Calculated properties

r2SCAN+rVV10 predicts that Al2P4S13 in No. 2 has an elastic constant (C11) of 32.7 GPa, an elastic constant (C12) of 8.3 GPa, an elastic constant (C13) of 15.4 GPa, an elastic constant (C22) of 64.0 GPa, an elastic constant (C23) of 9.3 GPa and an elastic constant (C33) of 27.3 GPa.

r2SCAN+rVV10 gives C10H8N6 in No. 4 an elastic constant (C11) of 21.3 GPa, an elastic constant (C12) of 8.3 GPa, an elastic constant (C13) of 6.9 GPa, an elastic constant (C22) of 32.1 GPa, an elastic constant (C23) of 17.3 GPa and an elastic constant (C33) of 33.1 GPa.

r2SCAN meta-GGA predicts that kröhnkite-type Na2Cd(SO4)2·2H2O has an elastic constant (C11) of 71.8 GPa, an elastic constant (C12) of 32.2 GPa, an elastic constant (C13) of 40.3 GPa, an elastic constant (C22) of 58.9 GPa, an elastic constant (C23) of 25.0 GPa and an elastic constant (C33) of 63.0 GPa.

r2SCAN meta-GGA gives tantalum tungsten boride (Ta3WB4) in No. 6 an elastic constant (C44) of 278 GPa, an elastic constant (C55) of 222 GPa, an elastic constant (C66) of 218 GPa, an elastic constant (C15) of 12.9 GPa, an elastic constant (C25) of -3.3 GPa and an elastic constant (C35) of -4.0 GPa.

r2SCAN meta-GGA gives SrBeAsH in P3m1 an elastic constant (C11) of 148 GPa, an elastic constant (C12) of 31.0 GPa, an elastic constant (C13) of 27.2 GPa, an elastic constant (C33) of 104 GPa, an elastic constant (C44) of 53.3 GPa and an elastic constant (C14) of -18.2 GPa.

r2SCAN meta-GGA predicts that germanium disulfide in No. 122 has an elastic constant (C11) of 45.6 GPa, an elastic constant (C12) of -0.7 GPa, an elastic constant (C13) of 24.9 GPa, an elastic constant (C33) of 44.9 GPa, an elastic constant (C44) of 28.1 GPa and an elastic constant (C66) of 12.4 GPa.

r2SCAN meta-GGA predicts that calcium silver fluoride (CaAg6F12) in No. 1 has an elastic constant (C44) of 9.4 GPa, an elastic constant (C55) of 19.9 GPa, an elastic constant (C66) of 7.1 GPa, an elastic constant (C14) of 1.3 GPa, an elastic constant (C15) of 7.9 GPa and an elastic constant (C16) of -4.9 GPa.

r2SCAN meta-GGA gives lanthanum zinc gallium nitride (La4ZnGaN) in No. 63 an elastic constant (C11) of 94.1 GPa, an elastic constant (C12) of 41.0 GPa, an elastic constant (C13) of 31.9 GPa, an elastic constant (C22) of 97.4 GPa, an elastic constant (C23) of 41.2 GPa and an elastic constant (C33) of 94.1 GPa.